crystal & space group & theory & G$_{H}$ [GPa] & E$_{Hill}$ [GPa] & ν$_{H}$ & longitudinal wave speed c$_{L}$ in a polycrystal [km/s] & polycrystalline transverse sound velocity [km/s] & θ$_{D}$^el [K] \\
\hline
AuAgBr$_{5}$ & C2/m & SevenNet-0 (machine-learned potential) & 2.51 & 6.83 & 0.360 & 1.566 & 0.732 & 74.55 \\